r²SCAN predicts that Pt2Cu2InSn intermetallic (I4mm, #107) has a volume of the conventional unit cell of 200.8 Å³ and a number of formula units Z of 2. r²SCAN predicts that the magnesium rhodium telluride MgRh2Te (P4/mmm, #123) has a volume of the conventional unit cell (Z = 1) of 64.56 Å³. PBE gives the zinc cadmium mercury sulfide Zn2CdHgS4 (P-42m, #111) a volume of the conventional unit cell of 184.8 Å³, a number of formula units Z of 1 and a volume per atom of 23.10 Å³. HSE06 gives Sc4BSe3 (Cmmm, #65) a volume of the conventional unit cell (Z = 2) of 304.3 Å³. PET-MAD-S 1.6 (machine-learned potential) gives CuAu-I ordered InGaAs2 a volume of the conventional unit cell of 102.3 Å³ and a number of formula units Z of 1. PBEsol gives the zirconium titanium carbide Zr2TiC3 (I4/mmm, #139) a volume of the conventional unit cell (12 atoms) of 142.7 Å³. r²SCAN+U+rVV10 gives the potassium manganese palladium bromide KMn2PdBr8 (P-1, #2) a volume of the conventional unit cell of 347.9 Å³ and a number of atoms in the cell of 12. MEAM (force field) predicts that MnFe2Co3 intermetallic (Pmmm, #47) has a volume of the conventional unit cell (Z = 1) of 68.92 Å³.